{"formula": "Ag3 F7 Ni1", "sg": "C2/m", "xc": "r2SCAN+U", "nickel electric field gradient (Vzz) [×10²¹ V/m²]": 2.11, "Ni-site field-gradient asymmetry parameter": 0.17, "magnitude of e²qQ/h at the Ni site [MHz]": 8.28, "highest Ni NQR frequency [MHz]": 4.16}
{"formula": "Cu2 Pd8 Sc1", "sg": "C2/m", "xc": "DFT (r2SCAN)", "scandium electric field gradient (Vzz) [×10²¹ V/m²]": -0.18, "Sc-site field-gradient asymmetry parameter": 0.14, "magnitude of e²qQ/h at the Sc site [MHz]": 0.971, "highest Sc NQR frequency [MHz]": 0.208, "copper electric field gradient (Vzz) [×10²¹ V/m²]": 0.60, "Cu-site field-gradient asymmetry parameter": 0.65}